r2SCAN meta-GGA run on Pd2IrMgB (P4/mmm, #123) finished: Mg-site Vzz = 0.87 ×10²¹ V/m², (Vxx − Vyy)/Vzz at the Mg site = 0.00, Mg NQCC (absolute value) = 4.18 MHz, max. NQR freq. (Mg) = 1.26 MHz
r2SCAN+rVV10 run on Y7C3OI6 (Pmma, #51) finished: O-site Vzz = -1.32 ×10²¹ V/m², (Vxx − Vyy)/Vzz at the O site = 0.27, O NQCC (absolute value) = 0.819 MHz, max. NQR freq. (O) = 0.242 MHz
r2SCAN meta-GGA run on Ta2CoCaN4 (Cmcm, #63) finished: Ca-site Vzz = 2.87 ×10²¹ V/m², (Vxx − Vyy)/Vzz at the Ca site = 0.23, Ca NQCC (absolute value) = 2.84 MHz, max. NQR freq. (Ca) = 0.605 MHz, Co-site Vzz = 5.37 ×10²¹ V/m², (Vxx − Vyy)/Vzz at the Co site = 0.22
r2SCAN meta-GGA run on SnGa2Mg5 (I4/mcm, #140) finished: Ga-site Vzz = 1.61 ×10²¹ V/m², (Vxx − Vyy)/Vzz at the Ga site = 0.94, Ga NQCC (absolute value) = 6.65 MHz, max. NQR freq. (Ga) = 3.78 MHz, Sn-site Vzz = 2.40 ×10²¹ V/m², (Vxx − Vyy)/Vzz at the Sn site = 0.00
r2SCAN+rVV10 run on La4YP5 (I4/m) finished: La-site Vzz = 2.05 ×10²¹ V/m², (Vxx − Vyy)/Vzz at the La site = 0.14, La NQCC (absolute value) = 10.2 MHz, max. NQR freq. (La) = 2.19 MHz, Y-site Vzz = 2.86 ×10²¹ V/m², (Vxx − Vyy)/Vzz at the Y site = 0.00
r2SCAN+rVV10 run on KFrPo2 (P-6m2, #187) finished: Po-site Vzz = 191 ×10²¹ V/m², (Vxx − Vyy)/Vzz at the Po site = 0.00
r2SCAN+rVV10 run on Ba3O2Br (P21/m, #11) finished: Br-site Vzz = 2.40 ×10²¹ V/m², (Vxx − Vyy)/Vzz at the Br site = 0.05, Br NQCC (absolute value) = 17.9 MHz, max. NQR freq. (Br) = 8.95 MHz
r2SCAN meta-GGA run on PtRhCaGe2 (I-4m2, #119) finished: Ca-site Vzz = -1.08 ×10²¹ V/m², (Vxx − Vyy)/Vzz at the Ca site = 0.00, Ca NQCC (absolute value) = 1.07 MHz, max. NQR freq. (Ca) = 0.228 MHz, Rh-site Vzz = -2.80 ×10²¹ V/m², (Vxx − Vyy)/Vzz at the Rh site = 0.00
r2SCAN meta-GGA run on ScMgZrAg (P4mm) finished: Sc-site Vzz = -0.43 ×10²¹ V/m², (Vxx − Vyy)/Vzz at the Sc site = 0.00, Sc NQCC (absolute value) = 2.31 MHz, max. NQR freq. (Sc) = 0.495 MHz, Mg-site Vzz = -0.42 ×10²¹ V/m², (Vxx − Vyy)/Vzz at the Mg site = 0.00
r2SCAN meta-GGA run on Ag6MgY2 (C2/m, #12) finished: Y-site Vzz = 1.39 ×10²¹ V/m², (Vxx − Vyy)/Vzz at the Y site = 0.58, Mg-site Vzz = -0.56 ×10²¹ V/m², (Vxx − Vyy)/Vzz at the Mg site = 0.82, Mg NQCC (absolute value) = 2.69 MHz, max. NQR freq. (Mg) = 0.733 MHz
r2SCAN meta-GGA run on InPt3Y2Si4 (P-4m2, #115) finished: Y-site Vzz = 4.33 ×10²¹ V/m², (Vxx − Vyy)/Vzz at the Y site = 0.14, In-site Vzz = -8.44 ×10²¹ V/m², (Vxx − Vyy)/Vzz at the In site = 0.00, In NQCC (absolute value) = 158 MHz, max. NQR freq. (In) = 26.3 MHz
r2SCAN meta-GGA run on CaSbO2Br (P21/m, #11) finished: Ca-site Vzz = -2.52 ×10²¹ V/m², (Vxx − Vyy)/Vzz at the Ca site = 0.22, Ca NQCC (absolute value) = 2.48 MHz, max. NQR freq. (Ca) = 0.530 MHz, Sb-site Vzz = -35.2 ×10²¹ V/m², (Vxx − Vyy)/Vzz at the Sb site = 0.50
r2SCAN meta-GGA run on ordered W0.5Mo0.5CoP2 (P-6m2, #187) finished: Co-site Vzz = -0.08 ×10²¹ V/m², (Vxx − Vyy)/Vzz at the Co site = 0.00, Co NQCC (absolute value) = 0.831 MHz, max. NQR freq. (Co) = 0.178 MHz
r2SCAN+rVV10 run on C11H8Cl2N2OS (P-1, #2) finished: O-site Vzz = -14.6 ×10²¹ V/m², (Vxx − Vyy)/Vzz at the O site = 0.12, O NQCC (absolute value) = 9.03 MHz, max. NQR freq. (O) = 2.70 MHz, S-site Vzz = 16.7 ×10²¹ V/m², (Vxx − Vyy)/Vzz at the S site = 0.54
r2SCAN+rVV10 run on BiPbLiBr6 (P-31c, #163) finished: Bi-site Vzz = 1.87 ×10²¹ V/m², (Vxx − Vyy)/Vzz at the Bi site = 0.00, Bi NQCC (absolute value) = 19.1 MHz, max. NQR freq. (Bi) = 3.18 MHz, Br-site Vzz = 22.2 ×10²¹ V/m², (Vxx − Vyy)/Vzz at the Br site = 0.76
r2SCAN+rVV10 run on RbPbBr2Cl (I4/mcm) finished: Rb-site Vzz = -3.68 ×10²¹ V/m², (Vxx − Vyy)/Vzz at the Rb site = 0.00, Rb NQCC (absolute value) = 11.9 MHz, max. NQR freq. (Rb) = 5.93 MHz, Pb-site Vzz = 2.77 ×10²¹ V/m², (Vxx − Vyy)/Vzz at the Pb site = 0.00